Computed values

[r2SCAN+rVV10] In2O3–SnO2–ZnO–GeO2 glass (34.2 mol% In2O3, 38.9 mol% SnO2, 16.1 mol% ZnO, 10.7 mol% GeO2) (remark: a learned potential made the glass): harmonic heat capacity (500 K) = 0.445 J/(g K), harmonic heat capacity (600 K) = 0.459 J/(g K)
[r2SCAN+rVV10] TiO2-Ta2O5 glass (molar ratio 90.7:9.3) (remark: a learned potential made the glass): harmonic heat capacity (500 K) = 0.649 J/(g K), harmonic heat capacity (600 K) = 0.674 J/(g K)
[r2SCAN+rVV10] Se81Si14Ge5 glass (remark: a learned potential made the glass): harmonic heat capacity (500 K) = 0.338 J/(g K), harmonic heat capacity (600 K) = 0.341 J/(g K)
[r2SCAN+rVV10] amorphous Al50Ti50 oxide (remark: a learned potential made the glass): harmonic heat capacity (100 K) = 0.220 J/(g K), harmonic heat capacity (150 K) = 0.383 J/(g K), harmonic heat capacity (200 K) = 0.522 J/(g K), harmonic heat capacity (250 K) = 0.633 J/(g K), harmonic heat capacity (300 K) = 0.717 J/(g K), harmonic heat capacity (400 K) = 0.830 J/(g K)
[r2SCAN+rVV10] S50Te43Sb7 glass (remark: a learned potential made the glass): harmonic heat capacity (500 K) = 0.306 J/(g K), harmonic heat capacity (600 K) = 0.309 J/(g K)
[r²SCAN] non-crystalline Co76Si13Sc11 (remark: a learned potential made the glass): harmonic heat capacity (100 K) = 0.248 J/(g K), harmonic heat capacity (150 K) = 0.338 J/(g K), harmonic heat capacity (200 K) = 0.385 J/(g K), harmonic heat capacity (250 K) = 0.411 J/(g K), harmonic heat capacity (300 K) = 0.427 J/(g K), harmonic heat capacity (400 K) = 0.444 J/(g K)
[r2SCAN+rVV10] Se53Ge33Te14 glass (remark: a learned potential made the glass): harmonic heat capacity (100 K) = 0.206 J/(g K), harmonic heat capacity (150 K) = 0.246 J/(g K), harmonic heat capacity (200 K) = 0.265 J/(g K), harmonic heat capacity (250 K) = 0.276 J/(g K), harmonic heat capacity (300 K) = 0.282 J/(g K), harmonic heat capacity (400 K) = 0.289 J/(g K)
[r2SCAN+rVV10] ZrO2-TiO2 glass (molar ratio 62:38) (remark: a learned potential made the glass): harmonic heat capacity (100 K) = 0.191 J/(g K), harmonic heat capacity (150 K) = 0.309 J/(g K), harmonic heat capacity (200 K) = 0.402 J/(g K), harmonic heat capacity (250 K) = 0.472 J/(g K), harmonic heat capacity (300 K) = 0.522 J/(g K), harmonic heat capacity (400 K) = 0.586 J/(g K)
[r2SCAN+rVV10] HfO2–Ta2O5–ZrO2 glass (72.1 mol% HfO2, 9.3 mol% Ta2O5, 18.6 mol% ZrO2) (remark: a learned potential made the glass): harmonic heat capacity (100 K) = 0.123 J/(g K), harmonic heat capacity (150 K) = 0.184 J/(g K), harmonic heat capacity (200 K) = 0.231 J/(g K), harmonic heat capacity (250 K) = 0.267 J/(g K), harmonic heat capacity (300 K) = 0.293 J/(g K), harmonic heat capacity (400 K) = 0.327 J/(g K)
[r2SCAN+rVV10] Sb48Te35Se17 glass (remark: a learned potential made the glass): harmonic heat capacity (100 K) = 0.177 J/(g K), harmonic heat capacity (150 K) = 0.196 J/(g K), harmonic heat capacity (200 K) = 0.203 J/(g K), harmonic heat capacity (250 K) = 0.207 J/(g K), harmonic heat capacity (300 K) = 0.209 J/(g K), harmonic heat capacity (400 K) = 0.211 J/(g K)
[r2SCAN+rVV10] Ca0.4Si0.38Al0.22O0.86N0.42 glass (remark: a learned potential made the glass): harmonic heat capacity (100 K) = 0.262 J/(g K), harmonic heat capacity (150 K) = 0.419 J/(g K), harmonic heat capacity (200 K) = 0.546 J/(g K), harmonic heat capacity (250 K) = 0.647 J/(g K), harmonic heat capacity (300 K) = 0.727 J/(g K), harmonic heat capacity (400 K) = 0.840 J/(g K)
[r2SCAN+rVV10] ZnO–In2O3–SiO2–HfO2 glass (40.2 mol% ZnO, 14.9 mol% In2O3, 29.9 mol% SiO2, 14.9 mol% HfO2) (remark: a learned potential made the glass): harmonic heat capacity (500 K) = 0.509 J/(g K), harmonic heat capacity (600 K) = 0.529 J/(g K)